At the the study of doping limits (r2SCAN, against HSE06's band edges) level, Sc3BO6 in Pnma shows a p-type Fermi level limit above E_v of 1.38 eV and an n-type doping limit below the CBM of 1.12 eV.